First-principles data

crystal & space group & theory & result \\
\hline
CaAuScS3 & Cmcm & r²SCAN shifted to the HSE06 gap & long-wavelength index of refraction 2.49; clamped-ion dielectric permittivity ε(∞) 6.22; refractive index n (λ = 589 nm) 2.66; Δn (long-wavelength limit) 0.327; Δn(589 nm) 0.399; direct-transition absorption onset at α = 1 × 10⁴ cm⁻¹ 3.15 eV \\
AuBF$_{5}$ & P4/n, No. 85 & r²SCAN shifted to the HSE06 gap & long-wavelength index of refraction 1.93; clamped-ion dielectric permittivity ε(∞) 3.73; refractive index n (λ = 589 nm) 2.38; Δn (long-wavelength limit) 1.018; Δn(589 nm) 1.910; direct-transition absorption onset at α = 1 × 10⁴ cm⁻¹ 2.66 eV \\
F$_{32}$OPb$_{8}$Y$_{6}$ & R$\bar{3}$, No. 148 & r²SCAN shifted to the HSE06 gap & long-wavelength index of refraction 1.74; clamped-ion dielectric permittivity ε(∞) 3.03; refractive index n (λ = 589 nm) 1.77; Δn (long-wavelength limit) 0.005; Δn(589 nm) 0.006; Abbe value 41 \\
MgCoF5 & P21/c & r²SCAN+U shifted to the HSE06 gap & long-wavelength index of refraction 1.53; clamped-ion dielectric permittivity ε(∞) 2.35; refractive index n (λ = 589 nm) 1.56; Δn (long-wavelength limit) 0.069; Δn(589 nm) 0.080; Abbe value 27 \\
Ge$_{2}$O$_{8}$PaY & I$\bar{4}$m2, No. 119 & r²SCAN shifted to the HSE06 gap & long-wavelength index of refraction 1.92; clamped-ion dielectric permittivity ε(∞) 3.69; refractive index n (λ = 589 nm) 1.96; Δn (long-wavelength limit) 0.081; Δn(589 nm) 0.087; Abbe value 34 \\
Tl3Er2YS6 & C2/m & r²SCAN+rVV10 shifted to the HSE06 gap & long-wavelength index of refraction 2.59; clamped-ion dielectric permittivity ε(∞) 6.69; refractive index n (λ = 589 nm) 2.77; Δn (long-wavelength limit) 0.090; Δn(589 nm) 0.113; direct-transition absorption onset at α = 1 × 10⁴ cm⁻¹ 3.28 eV \\
C$_{18}$H$_{13}$Br & P$\bar{1}$, No. 2 & r²SCAN+rVV10 shifted to the HSE06 gap & long-wavelength index of refraction 1.85; clamped-ion dielectric permittivity ε(∞) 3.42; refractive index n (λ = 589 nm) 1.91; Δn (long-wavelength limit) 0.300; Δn(589 nm) 0.345; Abbe value 18 \\
Tl2MnF6 & Fm-3m & r²SCAN+U shifted to the HSE06 gap & long-wavelength index of refraction 1.77; clamped-ion dielectric permittivity ε(∞) 3.14; refractive index n (λ = 589 nm) 1.81; Abbe value 30; direct-transition absorption onset at α = 1 × 10⁴ cm⁻¹ 4.57 eV; calculated onset energy in excess of the band gap E$_{g}$ 0.79 eV \\